First-principles data

With Quantum ESPRESSO (PBE), we obtain for 10-micron 2H-C at a doping level of 2e15/cm³ (remark: an upper limit) a tunneling current density at breakdown (log10) of -20 A/cm².